Simulation summary

formula, symmetry, case, theory, remark, result, expt.
monoclinic hafnium dioxide, "P2_1/c, monoclinic", silicon–calcium defect pair (Si(Hf)–Ca(Hf)), r²SCAN, some electrons of Ca_Hf–Si_Hf(-3) may be the host's own, transition level above valence band (-2/-3) 4.38 eV, -
Co3Fe4, "C2/m, monoclinic", -, r2SCAN + spin-orbit coupling, -, spin magnetisation 2.45 T, -
SnMgTe2, "R-3m, rhombohedral", -, r2SCAN+rVV10, -, states at the Fermi level 0.023 per eV per atom, -
NaCl-type praseodymium monophosphide, -, -, r2SCAN+rVV10, -, wavelength (dip in reflectance) 530 nm; reflectance (dip in reflectance) 32 %, -
AuAcAsH, "P3m1, trigonal", "lead on the gold site, substituted fraction x = 1/8", MS0, -, calculated gap between filled and empty levels 0.000 eV, -
Ta2AsTe, "P-6m2, hexagonal", -, r²SCAN, -, energy of formation -0.23 eV per atom, -
InGa3Al3P7, R3m, -, GGA-PBEsol, -, lowest optical phonon at the zone centre (negative if imaginary) 41.74 cm⁻¹, -
Ir3Y4, "R-3m, rhombohedral", -, r²SCAN, -, shear modulus 43.9 GPa; Young's modulus 116 GPa; Poisson ratio 0.32; density 9.86 g/cm³; hydrostatic bulk modulus 108 GPa; universal anisotropy index 0.74, -
PrAu2Al2, P4/nmm, -, r²SCAN, -, elastic constant (C11) 173 GPa; elastic constant (C12) 56.6 GPa; elastic constant (C13) 88.1 GPa; elastic constant (C33) 155 GPa; elastic constant (C44) 51.7 GPa; elastic constant (C66) 34.6 GPa, -
Rb2TeI2Br4, "I4/m, tetragonal", -, HSE06, -, calculated least direct gap 2.64 eV; calculated band gap with spin-orbit coupling 2.09 eV; calculated least direct gap with spin-orbit coupling 2.45 eV, -
NbMnBa2O6, "C2/c, monoclinic", -, r2SCAN+U, -, mean on site force constant (Ba) 120 N/m; mean on site force constant (Mn) 258 N/m; mean on site force constant (Nb) 442 N/m; mean on site force constant (O) 164 N/m, -
GaMg, "Cmcm, orthorhombic", -, r²SCAN, -, mean interband ε2 from 800 to 2500 nm 9.1, -
RuO2(100)/AlGaN2(100) [wurtzite (11-20)] interface, -, -, r2SCAN+rVV10, this method failed a lab check: work of separation, work of separation 1.96 J/m², -
CuBiSF2(0 0 1) surface, "Cmcm, orthorhombic", "outermost layer half a plane of Cu, subsurface F", r²SCAN, -, filled surface states above valence top 0.45 eV; tensile surface stress averaged over directions 0.4 N/m, -
BaCu(TeO3)2, C2/c, -, r²SCAN, -, highest phonon frequency 791 cm-1; highest longitudinal phonon frequency at gamma 790 cm-1; mean phonon frequency 308 cm-1; Debye temperature of the mean phonon frequency 591 K; widest phonon gap 78 cm-1; zero point energy 57.3 meV/atom, -
a-(Ta2O5)0.266(TeO2)0.734, -, -, r2SCAN+rVV10, a learned potential made the glass, harmonic heat capacity (500 K) 0.385 J/(g K); harmonic heat capacity (600 K) 0.398 J/(g K), -
half-Heusler lithium zinc arsenide, "F-43m, cubic", -, r²SCAN, -, powder d 93.7 pm/V; largest d with pump and harmonic polarised alike 128 pm/V; refractive index 3.198; Miller ratio 0.119 pm/V, -
Sc2AsSe, R-3m, -, r²SCAN, -, "spin polarisation of the current, negative for the minority spin 0.00 %; lowest plasma frequency of any direction 4.09 eV; highest plasma frequency of any direction 4.65 eV; resistivity times mean free path 15.6 10⁻¹⁶ Ω m²; resistivity times mean free path, along the best axis 14.6 10⁻¹⁶ Ω m²; resistivity times mean free path, along the worst axis 18.1 10⁻¹⁶ Ω m²", -
Hf2S(0001)/AgAlO2(10-10) interface, -, -, r2SCAN+rVV10, this method failed a lab check: work of separation, work of separation 3.81 J/m², -
SrBOF3, "P2_1/c, monoclinic", -, r²SCAN, -, static permittivity 9.4, -
CoSr2LiN2, "P4_2/mnm, tetragonal", -, r²SCAN, -, electron density of states mass 0.49 m_e; effective density of conduction states at 300 K 8.7e+18 per cm³; distance to the next conduction band of its spin 0.50 eV; distance to the conduction bottom of the other spin 0.12 eV; hole mass 7.5 m_e; hole density of states mass 7.5 m_e, -
Ti5S8, "C2/m, monoclinic", -, r²SCAN, -, bulk over shear modulus 1.40; longitudinal sound speed 6.41 km/s; transverse sound speed 3.88 km/s; mean sound speed 4.29 km/s; Debye temperature 486 K; minimum lattice thermal conductivity 1.1 W/(m K), -
Pa-3 PdSb2(111) on Fd-3m HfW2(111), -, -, r2SCAN+rVV10, -, work of separation 3.92 J/m²; shortest distance across 2.74 Å, -
Sc18O4N13H, "P4/mmm, tetragonal", -, r²SCAN, -, volume 11.3 Å³ per atom, -
interface of CdS0.125Te0.875 with Cd0.5625Mg0.4375Se0.3125Te0.6875 on a (001) CdTe substrate, -, -, HSE06 + spin-orbit coupling, -, electron barrier from the first layer into the second 0.332 eV; hole barrier from the first layer into the second 0.276 eV; calculated first layer's gap 1.099 eV; calculated second layer's gap 1.708 eV, -
corundum-type vanadium trioxide, -, -, vdW-DF3-opt2, -, spin moment of V 0.83 μB, ordered moment = 1.2 μB (for V)
SnNi7Sb2, "I4/mmm, tetragonal", -, r²SCAN, -, "electrons per atom (filled shells, Sb 5s) 1.6; band centre from the Fermi level (filled shells, Sb 5s) -10.52 eV; electrons per atom (filled shells, Sb 5p) 3.7; band centre from the Fermi level (filled shells, Sb 5p) -4.33 eV", -
ZnTi3O, "Cmcm, orthorhombic", -, r²SCAN, -, phonon energy below which half of the resistivity at 77 K lies 19 meV, -
Hf5C4N, -, "(100) thin film, t_film ≈ 11 Å, surface ∥ parent {310}_cubic", HSE06, doubtful, work function 3.42 eV, -
Sn6InNi4, "I-42m, tetragonal", -, r²SCAN, -, reflectance (450 nm) 55 %; reflectance (550 nm) 55 %; reflectance (633 nm) 57 %; reflectance (650 nm) 57 %, -
Al2CaAs2, "R-3m, rhombohedral", -, r²SCAN, -, calculated least direct gap 1.45 eV, -
Sc6AsN2S3, "C2/m, monoclinic", -, r²SCAN, -, mean interband ε2 from 800 to 2500 nm 20, -